CaBiO₃ (space group R3, No. 146), P = 5 GPa | HSE06 | calculated band gap 3.23 eV
NiP₂Se₆ (space group C2, No. 5), conduction electrons | r2SCAN + spin-orbit coupling (remark: The undoped crystal's own electrons and holes change the coefficient by 10 μV/K or more up to 10¹⁹ per cm³ at 300 K, up to 10²⁰ at 600 K and up to 10²¹ at 900 K, and the second set's often at heavier doping and lower temperature too. Those values hang on the gap, and on giving electrons and holes the same relaxation time. r2SCAN usually makes a gap too narrow. HSE06 gives these bands a gap of 0.56 eV) | (S²σ/τ)_max at T = 300 K 17 ×10¹⁰ W/(m K² s) | (S²σ/τ)_max at T = 600 K 32 ×10¹⁰ W/(m K² s) | (S²σ/τ)_max at T = 900 K 34 ×10¹⁰ W/(m K² s)
BaSrHfZrO₆ (space group F4̄3m, No. 216) | HSE06 | calculated smallest direct band-gap energy Eg,dir 5.00 eV | calculated band gap in the presence of spin-orbit coupling 4.95 eV | calculated direct gap Eg,dir with spin-orbit coupling included 4.95 eV
AlBiTe (space group Pnma, No. 62) | B3PW91 | calculated band gap 1.95 eV
monoclinic hafnium oxide, substitutional Si impurity at the Hf site paired with a substitutional Ta impurity at the Hf site | HSE06 | double donor level (2+/+) above Ev 0.42 eV | double donor level (2+/+) below Ec 5.26 eV | donor level (+/0) above Ev 4.66 eV | donor level (+/0) below Ec 1.02 eV | acceptor level (0/-) above Ev 4.77 eV | acceptor level (0/-) below Ec 0.91 eV
Ac₃VN₅ (space group I4/mcm, No. 140) | r2SCAN | V atomic magnetic moment μ(V) -0.04 μ_B
pyrochlore indium germanate, substitutional F impurity at the O site, Wyckoff position 48f (0.42, 0.12, 0.12), at the chemical potential limit most favorable to the defect | r2SCAN with HSE06 band edges (remark: further charges may be stable) | formation energy at the VBM for charge state +1 -2.74 eV | formation energy at the VBM for charge state 0 0.34 eV
Al₂GeO₂ (space group I4/mmm, No. 139) | MACE-MPA-0 (machine-learned potential) | minimum optical phonon frequency ω_min at the Γ point (imaginary modes negative) -98.39 cm⁻¹
Ni2GeO4 (space group Fd-3m), neutral Ni vacancy, Ni-rich | r2SCAN+U | formation energy 5.00 eV
Gd₃AlO (space group P4̄m2, No. 115), P = 6 GPa | HSE12s | calculated band gap 0.00 eV
I-4 ZnGa2Se4(100) on Fd-3m C(100) | r2SCAN+rVV10 | shortest nearest-neighbor distance across the interface 2.01 angstrom
GaSnTaO₆ (space group P2₁/c, No. 14) | r2SCAN+rVV10 | calculated smallest direct band-gap energy Eg,dir 3.52 eV
EuAg₅(0001) surface (space group P6/mmm, No. 191), 3 Ag termination above EuAg₂ and, on the other side, EuAg₂ termination above 3 Ag | r2SCAN | average surface formation energy 0.87 J/m2 | mean direction-averaged surface stress (tensile positive) 0.6 N/m
Ba₂Sb₂O₅ (space group P2₁/c, No. 14) | r2SCAN + spin-orbit coupling | spin splitting of the valence band 0.00 meV | k-linear spin-splitting coefficient of the valence band 0.00 eV Å | spin-orbit-induced spin splitting in the conduction band 0.00 meV | conduction band spin splitting parameter αc 0.00 eV Å
Zn₃CoAl₈O₁₆ (space group P4̄m2, No. 115) | r2SCAN+U | conduction-band effective mass parallel to the ab plane 0.42 m_e | electron mass parallel to the c-axis 0.43 m_e
Y₃MgIn₃Te₈ (space group R3̄m, No. 166) | r2SCAN+rVV10 | EFG tensor eigenvalue Vzz for Y 1.71 ×10²¹ V/m² | (Vxx − Vyy)/Vzz at the Y site 0.52 | EFG tensor eigenvalue Vzz for Mg -0.22 ×10²¹ V/m² | (Vxx − Vyy)/Vzz at the Mg site 0.00 | unsigned quadrupole coupling constant (QCC) of Mg 1.04 MHz | highest ν_NQR(Mg) 0.313 MHz
C₁₁H₁₂O₅ (space group P1̄, No. 2) | HSE06 | calculated band gap 5.35 eV
Ba₂MgSeO₆ (space group Fm3̄m, No. 225) | QSGW | R(589 nm) 9.514 % | optical constant n at 589 nm 1.892 | imaginary part of the refractive index at 589 nm 0.000 | optical constant n at 193 nm 1.979 | imaginary part of the refractive index at 193 nm 0.211
Ca3IrN3 (space group Cmcm) | r2SCAN | plasma energy ħω_p 1.50 eV | root-mean-square Fermi velocity 1.76 ×10⁵ m/s | bulk resistivity × electron mean free path 41.9 ×10⁻¹⁶ Ω m² | smallest intraband plasma frequency 0.69 eV | ωp,max 1.77 eV | best-axis ρλ 29.5 ×10⁻¹⁶ Ω m²
Mg₆Rh₂Ag (space group P3̄m1, No. 164) | r2SCAN | mean net atomic charge of Mg from Bader analysis 1.48 e | mean net atomic charge of Rh from Bader analysis -3.66 e | mean net atomic charge of Ag from Bader analysis -1.54 e
Mg₂Se₃O₈ (space group C2/c, No. 15), absolute temperature 300 K | r2SCAN | median mean free path (MFP) of heat-conducting phonons 11 nm | median vg (heat carriers) 2.5 km s⁻¹ | median lifetime of heat-carrying phonons 4.2 ps
TiIr₂Cu (space group P4/mmm, No. 123) | r2SCAN | ρλ product along the least favorable axis 20.4 ×10⁻¹⁶ Ω m² | transport spin polarization Pt -17 %
Rb6OTe2 (space group P-3m1), at 300 K | r2SCAN+rVV10 | phonon thermal conductivity (κph) 0.64 W/m·K | monoisotopic lattice thermal conductivity 0.64 W/m·K | lattice contribution to the thermal conductivity with 100 nm grains 0.55 W/m·K | thermal diffusivity of the lattice 0.57 mm²/s | ρc_v 1.12 MJ/(m³ K) | anharmonic phonon linewidth as a percentage of phonon frequency (weighted by heat capacity) 4.4
Sc₈Ni₂Au (space group C2/m, No. 12) | r2SCAN | density of states at the Fermi energy 0.77 per eV per atom